Formula	Symmetry	Theory	Powder-averaged static d [pm/V]	Largest static d for like polarisations [pm/V]
tetragonal As4 B5 O20 Sb1	I-4	r2SCAN, static, by perturbation theory	3.14	4.29
LiSiAsS	P3m1	r2SCAN, static, by perturbation theory	13.06	17.03